Within r2SCAN+rVV10, C4H6O4 (P21/c) is found to have a shear modulus of 13.4 GPa, a Young's modulus of 33.9 GPa, a Poisson ratio of 0.27, a density of 1.74 g/cm³, a hydrostatic bulk modulus of 17.7 GPa and a universal anisotropy index of 8.3.
Within DFT (r2SCAN), Mg2Zn3SeS4 (I-4m2) is found to have a shear modulus of 26.7 GPa, a Young's modulus of 70.8 GPa, a Poisson ratio of 0.33, a density of 3.51 g/cm³, a hydrostatic bulk modulus of 67.5 GPa and a universal anisotropy index of 0.82.
Within DFT (r2SCAN), Mo3TiMg4O12 (#8) is found to have a shear modulus of 80 GPa and a Young's modulus of 207 GPa.
PdRhCa2P2 (#26) was studied in DFT (r2SCAN), where its shear modulus equals 44.9 GPa, its Young's modulus equals 116 GPa, its Poisson ratio equals 0.29, its density equals 4.98 g/cm³, its hydrostatic bulk modulus equals 87.4 GPa and its universal anisotropy index equals 0.57.
Ir6YSi4 (#187) was studied in DFT (r2SCAN), where its shear modulus equals 116 GPa, its Young's modulus equals 303 GPa, its Poisson ratio equals 0.31, its density equals 13.9 g/cm³, its hydrostatic bulk modulus equals 260 GPa and its universal anisotropy index equals 0.03.
Rh4CaSi3 (#123) was studied in DFT (r2SCAN), where its shear modulus equals 71.7 GPa, its Young's modulus equals 186 GPa, its Poisson ratio equals 0.30, its density equals 7.07 g/cm³, its hydrostatic bulk modulus equals 151 GPa and its universal anisotropy index equals 0.64.
Within r2SCAN+rVV10, C4H7LiO6 (P21/c) is found to have a shear modulus of 10.2 GPa, a Young's modulus of 26.5 GPa, a Poisson ratio of 0.29, a density of 1.69 g/cm³, a hydrostatic bulk modulus of 18.8 GPa and a universal anisotropy index of 2.4.
HgCu2SiTe3S (#8) was studied in r2SCAN+rVV10, where its shear modulus equals 24.2 GPa, its Young's modulus equals 63.9 GPa, its Poisson ratio equals 0.32, its density equals 6.34 g/cm³, its hydrostatic bulk modulus equals 59.4 GPa and its universal anisotropy index equals 0.94.
Au2Cr (#12) was studied in DFT (r2SCAN), where its shear modulus equals 39.5 GPa, its Young's modulus equals 108 GPa, its Poisson ratio equals 0.36, its density equals 14.7 g/cm³, its hydrostatic bulk modulus equals 131 GPa and its universal anisotropy index equals 2.7.
Within DFT (r2SCAN), Al3Ni2Fe (#123) is found to have a shear modulus of 100 GPa, a Young's modulus of 248 GPa, a Poisson ratio of 0.24, a density of 5.96 g/cm³, a hydrostatic bulk modulus of 158 GPa and a universal anisotropy index of 0.78.
Within DFT (r2SCAN), Re3Nd2Si5 (#128) is found to have a shear modulus of 91.1 GPa, a Young's modulus of 231 GPa, a Poisson ratio of 0.27, a density of 9.49 g/cm³, a hydrostatic bulk modulus of 160 GPa and a universal anisotropy index of 0.32.
Within DFT (r2SCAN), Ga4NiCoSc2 (#38) is found to have a shear modulus of 59.1 GPa, a Young's modulus of 152 GPa, a Poisson ratio of 0.29, a density of 6.61 g/cm³, a hydrostatic bulk modulus of 119 GPa and a universal anisotropy index of 0.92.
orthorhombic VCrO4 (#63) was studied in r2SCAN+rVV10, where its shear modulus equals 64 GPa and its Young's modulus equals 160 GPa.
TaSbF10 (#2) was studied in r2SCAN+rVV10, where its shear modulus equals 12.4 GPa, its Young's modulus equals 29.8 GPa, its Poisson ratio equals 0.20, its density equals 4.79 g/cm³, its hydrostatic bulk modulus equals 15.7 GPa and its universal anisotropy index equals 0.54.
Ta5Si3N (#193) was studied in DFT (r2SCAN), where its shear modulus equals 134 GPa and its Young's modulus equals 339 GPa.
Ga3Ca7N2 (#65) was studied in DFT (r2SCAN), where its shear modulus equals 35.5 GPa, its Young's modulus equals 85.7 GPa, its Poisson ratio equals 0.21, its density equals 3.11 g/cm³, its hydrostatic bulk modulus equals 48.4 GPa and its universal anisotropy index equals 0.22.
Ta3MnO6 (#182) was studied in DFT (r2SCAN), where its shear modulus equals 79 GPa and its Young's modulus equals 200 GPa.
TaScCaSrO6 (#7) was studied in DFT (r2SCAN), where its shear modulus equals 94 GPa and its Young's modulus equals 236 GPa.
Within r2SCAN+U, U3MnK2O11 (#167) is found to have a shear modulus of 45.1 GPa, a Young's modulus of 118 GPa, a Poisson ratio of 0.31, a density of 6.82 g/cm³, a hydrostatic bulk modulus of 97.0 GPa and a universal anisotropy index of 0.35.
B2 ScMg (Pm-3m) was studied in DFT (r2SCAN), where its shear modulus equals 32 GPa and its Young's modulus equals 79 GPa.
Within DFT (r2SCAN), CaSc2Se3 (P-3m1) is found to have a shear modulus of 42 GPa and a Young's modulus of 105 GPa.
RhSr3N3 (#176) was studied in DFT (r2SCAN), where its shear modulus equals 38.3 GPa, its Young's modulus equals 97.4 GPa, its Poisson ratio equals 0.27, its density equals 5.01 g/cm³, its hydrostatic bulk modulus equals 70.7 GPa and its universal anisotropy index equals 0.09.
Within DFT (r2SCAN), La2CoNi (Amm2) is found to have a shear modulus of 15.6 GPa, a Young's modulus of 41.5 GPa, a Poisson ratio of 0.33, a density of 6.81 g/cm³, a hydrostatic bulk modulus of 38.8 GPa and a universal anisotropy index of 0.34.
Co7Sc4Si6 (#229) was studied in DFT (r2SCAN), where its shear modulus equals 117 GPa, its Young's modulus equals 282 GPa, its Poisson ratio equals 0.21, its density equals 5.64 g/cm³, its hydrostatic bulk modulus equals 159 GPa and its universal anisotropy index equals 0.06.